When Ca2Ge7O16 (P-4b2) is calculated with r²SCAN (remark: signs depend on the cell's orientation), the purely electronic Pockels coefficient r13 is 0.11 pm/V and the purely electronic Pockels coefficient r51 is 0.11 pm/V.
When Ag2CdSSe3Si (#8) is calculated with r2SCAN and r2SCAN+rVV10 (remark: signs depend on the cell's orientation), the purely electronic Pockels coefficient r51 is 1.15 pm/V, the purely electronic Pockels coefficient r13 is 1.20 pm/V, the purely electronic Pockels coefficient r23 is -1.30 pm/V, the purely electronic Pockels coefficient r42 is -1.30 pm/V, the purely electronic Pockels coefficient r11 is 1.33 pm/V and the purely electronic Pockels coefficient r31 is 1.11 pm/V.
We ran r²SCAN on AlMg2O6Sb (#146) (remark: signs depend on the cell's orientation) and found that its purely electronic Pockels coefficient r13 is 0.00 pm/V, its purely electronic Pockels coefficient r33 is 0.55 pm/V, its purely electronic Pockels coefficient r22 is -0.34 pm/V, its purely electronic Pockels coefficient r11 is -0.22 pm/V, its purely electronic Pockels coefficient r41 is 0.00 pm/V and its purely electronic Pockels coefficient r51 is 0.00 pm/V.
When STeZn2 (#115) is calculated with r²SCAN (remark: signs depend on the cell's orientation), the purely electronic Pockels coefficient r51 is -2.04 pm/V and the purely electronic Pockels coefficient r13 is -2.04 pm/V.
When GeOS2Sr (#19) is calculated with r²SCAN (remark: signs depend on the cell's orientation), the purely electronic Pockels coefficient r63 is 0.21 pm/V, the purely electronic Pockels coefficient r41 is 0.19 pm/V and the purely electronic Pockels coefficient r52 is 0.21 pm/V.
We ran r²SCAN on Ag2BeSe4Si (#82) (remark: signs depend on the cell's orientation) and found that its purely electronic Pockels coefficient r41 is -1.93 pm/V, its purely electronic Pockels coefficient r63 is -1.80 pm/V, its purely electronic Pockels coefficient r13 is -0.83 pm/V and its purely electronic Pockels coefficient r51 is -0.89 pm/V.
We ran r²SCAN on ScGa3N4 (Cm) (remark: signs depend on the cell's orientation) and found that its purely electronic Pockels coefficient r23 is -1.02 pm/V, its purely electronic Pockels coefficient r42 is -1.00 pm/V, its purely electronic Pockels coefficient r13 is 1.07 pm/V, its purely electronic Pockels coefficient r51 is 1.06 pm/V, its purely electronic Pockels coefficient r53 is -0.24 pm/V and its purely electronic Pockels coefficient r31 is -0.26 pm/V.
When Mg3N4SnSr (#8) is calculated with r²SCAN (remark: signs depend on the cell's orientation), the purely electronic Pockels coefficient r31 is 2.04 pm/V, the purely electronic Pockels coefficient r53 is 2.07 pm/V, the purely electronic Pockels coefficient r11 is 0.57 pm/V, the purely electronic Pockels coefficient r62 is -0.41 pm/V, the purely electronic Pockels coefficient r33 is -0.08 pm/V and the purely electronic Pockels coefficient r21 is -0.40 pm/V.
We ran r2SCAN and r2SCAN+rVV10 on Ga2Se3TeZn (#1) (remark: signs depend on the cell's orientation) and found that its purely electronic Pockels coefficient r41 is 3.46 pm/V, its purely electronic Pockels coefficient r63 is 3.52 pm/V, its purely electronic Pockels coefficient r52 is 3.43 pm/V, its purely electronic Pockels coefficient r23 is 0.80 pm/V, its purely electronic Pockels coefficient r11 is 0.60 pm/V and its purely electronic Pockels coefficient r53 is 0.49 pm/V.
When AsCaSbSrZn (#36) is calculated with r2SCAN and r2SCAN+rVV10 (remark: signs depend on the cell's orientation), the purely electronic Pockels coefficient r42 is 0.38 pm/V, the purely electronic Pockels coefficient r23 is 0.37 pm/V, the purely electronic Pockels coefficient r13 is 0.05 pm/V, the purely electronic Pockels coefficient r51 is 0.05 pm/V and the purely electronic Pockels coefficient r33 is -1.27 pm/V.
We ran r²SCAN on GaO (P41212) (remark: signs depend on the cell's orientation) and found that its purely electronic Pockels coefficient r41 is 0.00 pm/V.
We ran r2SCAN and r2SCAN+rVV10 on PSr (#189) (remark: signs depend on the cell's orientation) and found that its purely electronic Pockels coefficient r11 is 0.41 pm/V.
When tetragonal AgTe2Tm is calculated with r2SCAN and r2SCAN+rVV10 (remark: signs depend on the cell's orientation), the purely electronic Pockels coefficient r41 is 0.14 pm/V and the purely electronic Pockels coefficient r63 is 0.13 pm/V.
We ran r²SCAN on AlNi2SbZr2 (#122) (remark: signs depend on the cell's orientation) and found that its purely electronic Pockels coefficient r41 is -3.96 pm/V and its purely electronic Pockels coefficient r63 is -3.98 pm/V.
We ran r2SCAN and r2SCAN+rVV10 on In4SSe3 (#186) (remark: signs depend on the cell's orientation) and found that its purely electronic Pockels coefficient r13 is 0.38 pm/V, its purely electronic Pockels coefficient r51 is 0.41 pm/V and its purely electronic Pockels coefficient r33 is 0.03 pm/V.
When Ca2MgAsP (Cmc21) is calculated with r²SCAN (remark: signs depend on the cell's orientation), the purely electronic Pockels coefficient r23 is 0.54 pm/V, the purely electronic Pockels coefficient r42 is 0.54 pm/V, the purely electronic Pockels coefficient r33 is 0.05 pm/V, the purely electronic Pockels coefficient r13 is -0.19 pm/V and the purely electronic Pockels coefficient r51 is -0.19 pm/V.
When AlGaS4Zn (#82) is calculated with r²SCAN (remark: signs depend on the cell's orientation), the purely electronic Pockels coefficient r63 is -1.74 pm/V, the purely electronic Pockels coefficient r41 is -1.71 pm/V, the purely electronic Pockels coefficient r51 is 0.22 pm/V and the purely electronic Pockels coefficient r13 is 0.22 pm/V.
We ran r²SCAN on AlCuSe4Zn2 (#121) (remark: signs depend on the cell's orientation) and found that its purely electronic Pockels coefficient r41 is 1.19 pm/V and its purely electronic Pockels coefficient r63 is 1.19 pm/V.
When SSeZn2 (#156) is calculated with r²SCAN (remark: signs depend on the cell's orientation), the purely electronic Pockels coefficient r33 is 1.98 pm/V, the purely electronic Pockels coefficient r13 is -0.73 pm/V, the purely electronic Pockels coefficient r51 is -0.71 pm/V and the purely electronic Pockels coefficient r22 is 0.18 pm/V.
When LaNbO6Ti (#5) is calculated with r²SCAN (remark: signs depend on the cell's orientation), the purely electronic Pockels coefficient r12 is -0.09 pm/V, the purely electronic Pockels coefficient r52 is 0.07 pm/V, the purely electronic Pockels coefficient r43 is -0.17 pm/V, the purely electronic Pockels coefficient r41 is 0.08 pm/V, the purely electronic Pockels coefficient r22 is -0.03 pm/V and the purely electronic Pockels coefficient r63 is 0.08 pm/V.
We ran r²SCAN on wurtzite-stannite Cu2CdGeS4 (Pmn21) (remark: signs depend on the cell's orientation) and found that its purely electronic Pockels coefficient r33 is -2.06 pm/V, its purely electronic Pockels coefficient r23 is 1.03 pm/V, its purely electronic Pockels coefficient r42 is 1.02 pm/V, its purely electronic Pockels coefficient r51 is 0.29 pm/V and its purely electronic Pockels coefficient r13 is 0.32 pm/V.
When defect chalcopyrite magnesium gallium selenide is calculated with r2SCAN and r2SCAN+rVV10 (remark: signs depend on the cell's orientation), the purely electronic Pockels coefficient r41 is -2.75 pm/V, the purely electronic Pockels coefficient r63 is -2.90 pm/V, the purely electronic Pockels coefficient r13 is 0.62 pm/V and the purely electronic Pockels coefficient r51 is 0.59 pm/V.
We ran r2SCAN and r2SCAN+rVV10 on CdMgTe2 (#160) (remark: signs depend on the cell's orientation) and found that its purely electronic Pockels coefficient r33 is 3.21 pm/V, its purely electronic Pockels coefficient r22 is -2.88 pm/V, its purely electronic Pockels coefficient r13 is -1.74 pm/V and its purely electronic Pockels coefficient r51 is -1.77 pm/V.
We ran r²SCAN on Bi2CuKS4 (#36) (remark: signs depend on the cell's orientation) and found that its purely electronic Pockels coefficient r33 is 4.73 pm/V, its purely electronic Pockels coefficient r23 is 0.41 pm/V, its purely electronic Pockels coefficient r51 is -0.21 pm/V, its purely electronic Pockels coefficient r42 is 0.36 pm/V and its purely electronic Pockels coefficient r13 is -0.19 pm/V.